Calculated properties

At the r²SCAN+rVV10 level, GaLiS$_3$Si$_3$Zn (P2/m, no. 10) shows a total spin moment of 0.00 μB per formula unit. According to DFT-r2SCAN, ScCoAl (R-3m) has a total spin moment of 0.00 μB per formula unit. At the DFT-r2SCAN level, RhSi$_2$ (Fm$\bar{3}$m, no. 225) shows a net magnetic moment of 0.00 μB/formula unit. At the DFT-r2SCAN level, MgNSc$_2$ (P6$_3$/mmc, no. 194) shows a total spin moment of 0.00 μB/formula unit. At the r²SCAN+U level, FeNaO$_6$Se$_2$ (Pnma, no. 62) shows a net magnetic moment per f.u. of 0.00 μ_B. According to r²SCAN+rVV10, AsTe$_3$Tl$_3$ (P2$_1$3, no. 198) has a total spin moment per formula unit of 0.00 μB. At the optPBE-vdW level, Co$_2$Cu$_2$Ni (C2/m, no. 12) (remark: another spin order may be lower) shows a magnetic moment per formula unit of 3.58 μB. According to DFT-r2SCAN, C$_2$FeSc (Amm2, no. 38) (remark: other calculations of this phase find no net moment) has a total magnetic moment of 1.59 μB per formula unit. According to DFT-r2SCAN, H$_2$SSc$_2$ (P6$_3$/mmc, no. 194) has a total magnetic moment of 0.00 μB/formula unit. According to DFT-r2SCAN, PmRh4Bi (F-43m) (remark: 4f moments left out) has a magnetic moment of 0.00 μB/formula unit. At the r²SCAN+rVV10 level, ZnInON (Pca21) shows a magnetic moment of 0.00 μB/formula unit. At the DFT-r2SCAN level, AgLiMg$_2$ (Fm$\bar{3}$m, no. 225) shows a magnetic moment per formula unit of 0.00 μB. At the DFT-r2SCAN level, LaMgPd (P$\bar{6}$2m, no. 189) shows a net moment of 0.00 μB/formula unit. According to r²SCAN+rVV10, F$_2$NNb (P2$_1$/c, no. 14) has a magnetic moment per formula unit of 0.00 μB. According to r²SCAN+U+rVV10, F$_7$SiV (Immm, no. 71) (remark: the magnetic order is undecided) has a total magnetic moment of 2.00 μB per formula unit. According to DFT-r2SCAN, C$_2$TiU$_2$ (C2/m, no. 12) (remark: the magnetic order is undecided) has a total spin moment of 0.06 μB/formula unit. At the DFT-PBEsol level, AlMn (Pm$\bar{3}$m, no. 221) (remark: another spin order may be lower) shows a total spin moment of 1.85 μB per formula unit. According to DFT-r2SCAN, Cs$_3$IS$_4$SiSr (P2$_1$, no. 4) has a magnetic moment of 0.00 μB per formula unit. At the r²SCAN+rVV10 level, inverse spinel Ga$_2$MgO$_4$ (Imma, no. 74) shows a magnetic moment of 0.00 μB/formula unit. At the r²SCAN+rVV10 level, Rb5Au3O2 (Pbam) shows a net moment per formula unit of 0.00 μB. At the r²SCAN+rVV10 level, Al$_3$N$_3$Ti$_5$ (P3m1, no. 156) shows a magnetic moment of 0.00 μB/formula unit. At the DFT-r2SCAN level, Co$_2$PtW (I$\bar{4}$m2, no. 119) shows a total spin moment per formula unit of 2.58 μB. According to r²SCAN+rVV10, B$_2$Be$_2$O$_7$Th (Pmn2$_1$, no. 31) has a net moment of 0.00 μB/formula unit. At the DFT-r2SCAN level, Dy$_5$S$_4$ (R$\bar{3}$m, no. 166) (remark: 4f moments left out; the magnetic order is undecided) shows a total spin moment of 0.00 μB/formula unit. According to r²SCAN+rVV10, CsNaY2In(O2)F9 (Amm2) has a total magnetic moment of 0.00 μB per formula unit. At the DFT-r2SCAN level, PdTl (P6$_3$/mmc, no. 194) shows a total spin moment of 0.00 μB per formula unit. At the DFT-r2SCAN level, Ba$_3$Sn$_5$ (Cmcm, no. 63) shows a net magnetic moment per f.u. of 0.00 μ_B. At the DFT-r2SCAN level, CuLuSeTe (P3m1, no. 156) shows a total spin moment of 0.00 μB per formula unit. At the DFT-r2SCAN level, Co$_{24}$Fe$_5$ (I$\bar{4}$3m, no. 217) shows a magnetic moment of 57.86 μB/formula unit. According to r²SCAN+rVV10, O$_6$PoTi$_2$ (P$\bar{3}$1m, no. 162) has a magnetic moment per formula unit of 0.00 μB. At the DFT-r2SCAN level, AgCuO$_8$Se$_2$ (P$\bar{1}$, no. 2) shows a total magnetic moment of 0.00 μB per formula unit. At the DFT-r2SCAN level, Ti3SiC2 (P63/mmc) shows a net magnetic moment per f.u. of 0.00 μ_B.